| formula | symmetry | functional | V/N [A^3/atom] |
|---|---|---|---|
| Br3KRb2 | P-3m1 | r2SCAN | 40 |